Calculated properties

trigonal BaFeO₆Se (No. 149)
functional: PBEsol
unit-cell volume: 119.9 Å³
number of formula units Z: 1

trigonal GaHf₂Ni₄Zn (No. 164)
functional: r2SCAN
unit cell volume: 112.2 Å³
number of atoms in the cell: 8
volume per atom: 14.02 Å³

rhombohedral Al₇Ta₆ (No. 166)
functional: PET-OMat-S (machine-learned potential)
conventional cell volume (hexagonal axes): 636.3 Å³
number of formula units Z: 3

monoclinic N₆Si₃Y₂ (No. 12)
functional: vdW-DF-C09
unit-cell volume (22 atoms): 274.1 Å³
volume per atom: 12.46 Å³

rhombohedral NbS₂ (No. 166)
functional: BEEF-vdW
unit cell volume (hexagonal axes): 191.9 Å³
number of atoms in the cell: 9

orthorhombic CHf₄N₃ (No. 65)
functional: PET-OMAD-S (machine-learned potential)
unit cell volume: 185.3 Å³
number of formula units Z: 2
volume per atom: 11.58 Å³

Pb3EuI8 (R-3m)
functional: r2SCAN+rVV10
conventional cell volume (hexagonal axes): 1536 Å³
number of formula units Z: 3

orthorhombic HfSe₅ (No. 63)
functional: BEEF-vdW
unit cell volume (Z = 4): 682.3 Å³

orthorhombic Cl₄FeRb (No. 62)
functional: r2SCAN+U+rVV10
unit-cell volume: 713.8 Å³
number of atoms in the cell: 24

tetragonal ordered InP₀.₆Sb₀.₄ (No. 119)
functional: r2SCAN
unit cell volume: 585.4 Å³
number of atoms in the cell: 20

orthorhombic BeHg₂Se₂Te (No. 44)
functional: PBEsol
volume of the conventional unit cell (Z = 2): 311.8 Å³

θ-NTa (No. 187)
functional: PET-OMat-S (machine-learned potential)
volume of the unit cell: 21.92 Å³
number of atoms in the cell: 2
volume per atom: 10.96 Å³

cubic H₆LiLuRu (No. 216)
functional: r2SCAN
unit-cell volume (Z = 4): 304.0 Å³
volume per atom: 8.445 Å³

orthorhombic Co₃GeIn₂ (No. 65)
functional: LDA
unit-cell volume (12 atoms): 160.6 Å³
volume per atom: 13.39 Å³

trigonal F₁₂Hg₃Mg₅ (No. 162)
functional: r2SCAN
volume of the conventional unit cell: 331.2 Å³
number of formula units Z: 1

tetragonal F₄GaK (No. 119)
functional: PBEsol
conventional cell volume (12 atoms): 189.9 Å³

AgHgPuO5 (C2/c)
functional: r2SCAN
unit-cell volume (32 atoms): 533.4 Å³
volume per atom: 16.67 Å³

orthorhombic B₆Mn₈Y₃ (No. 69)
functional: PBE
unit cell volume: 822.8 Å³
number of formula units Z: 4

orthorhombic GaInP₂ (No. 26)
functional: PBEsol
cell volume V: 180.5 Å³
number of formula units Z: 2

hexagonal AgIr (No. 187)
functional: RPBE
unit cell volume: 32.77 Å³
number of formula units Z: 1
volume per atom: 16.38 Å³

monoclinic Cd₄Mg₂S₂Se₃Te (No. 8)
functional: PET-OMAD-S (machine-learned potential)
unit cell volume (24 atoms): 654.3 Å³

HfNbGaC (P-6m2)
functional: r2SCAN
conventional cell volume: 121.5 Å³
number of formula units Z: 2

rock-salt LiCl (Fm-3m)
functional: LDA
unit-cell volume: 122.3 Å³
number of formula units Z: 4
volume per atom: 15.29 Å³

cubic AuGeSb (No. 198)
functional: PBEsol
unit cell volume: 261.5 Å³
number of atoms in the cell: 12